rhombohedral CdSbP in R3m by AM05 -> unit-cell volume (hexagonal axes) 204.8 Å³, number of formula units Z 3
tetragonal PtHg3Se3Te in P4/mmm by RPBE -> volume of the unit cell 200.6 Å³, number of formula units Z 1
K2NiF4-type Cs2AgF4 in I4/mmm by SevenNet-l3i5 (machine-learned potential) -> volume of the unit cell (14 atoms) 309.4 Å³, volume per atom 22.10 Å³
VMoGe4 in Cmmm by PBEsol -> cell volume (12 atoms) 174.9 Å³
hexagonal MnNiSi in P-62m by r²SCAN -> volume of the unit cell 108.5 Å³, number of atoms in the cell 9
MoFeP in Pnma by PBEsol -> cell volume V 142.3 Å³, number of atoms in the cell 12
orthorhombic Nb4SiGe2Sn3 in Imm2 by MACE-MPA-0 (machine-learned potential) -> conventional cell volume 421.9 Å³, number of formula units Z 2
trigonal RbK2Br3 in P-3m1 by HSE06 -> cell volume (6 atoms) 232.8 Å³, volume per atom 38.80 Å³
rhombohedral Ba3PaO6 in R-3 by r²SCAN -> unit cell volume (hexagonal axes, 60 atoms) 1238 Å³
monoclinic ZnGaGeN3 in P21 by r²SCAN -> unit cell volume 272.2 Å³, number of atoms in the cell 24
monoclinic Bi3SbSe3Te3 in Cm by PBEsol -> volume of the unit cell 604.3 Å³, number of atoms in the cell 20, volume per atom 30.21 Å³
rhombohedral Ca4Li2PbBi in R-3m by PET-OMAD-S (machine-learned potential) -> cell volume (hexagonal axes) 667.2 Å³, number of atoms in the cell 24, volume per atom 27.80 Å³
tetragonal Mn2NiZn3 in P4/mmm by MACE-MPA-0 (machine-learned potential) -> unit cell volume (6 atoms) 78.48 Å³
tetragonal BeV2O4 in I41/a by r2SCAN+U -> volume of the conventional unit cell (28 atoms) 253.7 Å³
trigonal MnFe2Co4Pt2 in P3m1 by MACE-MPA-0 (machine-learned potential) -> cell volume 114.9 Å³, number of formula units Z 1, volume per atom 12.76 Å³
Be4CoAl in F-43m by PET-OMat-S (machine-learned potential) -> unit cell volume (24 atoms) 212.4 Å³